Ta₄GaC₂P (P6̄m2) | DFT-r2SCAN | ε′(633 nm): 3.4 | imaginary dielectric function ε_2(633 nm): 19
C₁₀H₆N₂O₆Re₂ (P2₁/m) | r2SCAN+rVV10 | electron effective mass for density of states calculations: 13 m_0 | effective density of states in the conduction band at 300 K: 1.2e+21 cm⁻³ | ΔE to next CB: 0.00 eV | effective mass of holes: 18 m_0 | valence band DOS mass: 17 m_0 | effective valence band density of states (300 K): 1.8e+21 cm⁻³
CdMg3ZnS2Te3 (Cm), -2.4% biaxial strain in the (001) plane | DFT-PBEsol | volume per atom: 27 Å³/atom
vanadium monohydride (Cccm), on the lattice of TaH | WC | N(E) within ~0.2 eV of E_F: 0.522 states/eV per atom | avg. Fermi velocity v_F: 3.025 10⁵ m/s
EuAu2Si2 (I4/mmm) | DFT-r2SCAN | g(E_F): 0.47 per eV per atom
GaGeBr (Cmcm) | r2SCAN+rVV10 | stiffness coefficient c44: 20.7 GPa | stiffness coefficient c55: 16.6 GPa | stiffness coefficient c66: 13.5 GPa
Sc₂Mn₃Fe (Cmcm) | DFT-r2SCAN | electric field gradient (EFG) V_zz at scandium nuclei: -1.11 ×10²¹ V/m² | η_Q(Sc): 0.56 | absolute value of the nuclear quadrupole coupling constant of scandium: 5.93 MHz | highest ν_NQR(Sc): 1.23 MHz | electric field gradient (EFG) V_zz at iron nuclei: 8.14 ×10²¹ V/m² | η_Q(Fe): 0.75
Sn₂TaNbS₄ (P6̄m2) | DFT-r2SCAN | theoretical bandgap energy: 0.0 eV